* CoGaO6Te (P4_2nm): r²SCAN+U elastic constant (C11) 299 GPa, elastic constant (C12) 197 GPa, elastic constant (C13) 146 GPa, elastic constant (C33) 511 GPa, elastic constant (C44) 136 GPa, elastic constant (C66) 221 GPa
* B4CrMn (P6/mmm), 2/2 SL: LDA+SOC theoretical band gap 0.0 eV
* samarium calcium oxoborate (Cm): r2SCAN (remark: has imaginary modes) most imaginary phonon frequency -26 cm-1, highest phonon frequency 1361 cm-1, highest longitudinal phonon frequency at gamma 1360 cm-1
* LaLiSe2 (P-3m1): WC energy of formation -1.7 eV per atom
* Si19Te8 (R3c): r2SCAN energy of formation 0.0 eV per atom
* Ag3Co5Sn4Zr4 (P-43m): PBEsol+SOC (remark: doubtful) net moment 0.2 μB per atom
* Au3C6Cs2K (C2/m): GAM mean electron mass 0.44 electron masses
* In2AsP (Cm): PET-OMat-S (machine-learned potential) volume 28 Å³ per atom
* Ga4In4Se7Te (Pm), Zn dopant on an In site (ZnIn) (site 1 of 4), on 1 of 8 sublattice sites: rVV10 substitution energy 0.3 eV
* titanium mononitride (P6_3/mmc): r2SCAN mean Bader basin volume (Ti) 8.6 Å³, mean Bader basin volume (N) 13.7 Å³
* CaCu2F6 (I4/mmm): r²SCAN+U nearest neighbours (Cu–F) 1.84 Å, nearest neighbours (Ca–F) 2.45 Å
* IrMgY2 (P4/mmm): r2SCAN states at Fermi level with spin-orbit coupling 0.67 per eV per atom, cohesive energy with spin-orbit coupling 4.57 eV/atom
* CeCl6K3 (R-3): r²SCAN+U distance to the next valence band of its spin 2.35 eV, distance to the valence top of the other spin 2.35 eV
* S3Sn (P1): r²SCAN+rVV10 net moment 0.0 μB per atom
* Tb3Si2S8I (C2/c): HSE06 (remark: 4f levels left out) theoretical least direct gap 3.39 eV, theoretical band gap with spin-orbit coupling 3.29 eV, theoretical least direct gap with spin-orbit coupling 3.29 eV
* sinoite (disilicon dinitride oxide), vacancy-Al pair (VO–AlSi): HSE06 binding energy (positive if they attract) (Fermi level at the valence band's top) 1.13 eV, binding energy (positive if they attract) (Fermi level at mid-gap) 0.38 eV, binding energy (positive if they attract) (Fermi level at the conduction band's bottom) -0.82 eV, binding energy (positive if they attract) (between neutral defects) 1.68 eV
* GeNiPt2 (Fmmm): r2SCAN energy of formation -0.3 eV per atom
* Se4SiY5 (I4/m): PBEsol density of states within about 0.2 eV of the Fermi level 0.419 states/eV per atom, shear modulus (Hill average) 47.35 GPa, Young's modulus (Hill average) 119.1 GPa, elastic constant C11 175.0 GPa, elastic constant C12 44.71 GPa, elastic constant C13 20.54 GPa
* GdRb2S4Tm (P-3m1): r²SCAN+rVV10 distance to the next valence band of its spin 0.00 eV
* Ir7Zn (Fm-3m): r2SCAN elastic constant (C11) 511 GPa, elastic constant (C12) 253 GPa, elastic constant (C44) 222 GPa
* Ba5Bi5In2 (C2/m): r²SCAN+rVV10 elastic constant (C44) 15.9 GPa, elastic constant (C55) 12.6 GPa, elastic constant (C66) 15.8 GPa, elastic constant (C15) -2.9 GPa, elastic constant (C25) 0.8 GPa, elastic constant (C35) -2.1 GPa
* AgAl3CuNiZr3 (P-6): PET-OMat-S (machine-learned potential) lowest optical phonon at the zone centre (negative if imaginary) 120.0 cm⁻¹
* Bi12LaPt4 (Im-3): r²SCAN+rVV10 plasma frequency 3.30 eV, rms Fermi velocity 4.62 ×10⁵ m/s, resistivity times mean free path 23.5 ×10⁻¹⁶ Ω m²
* B2Ga2InP5 (R3m): PBEsol volume 17 Å³ per atom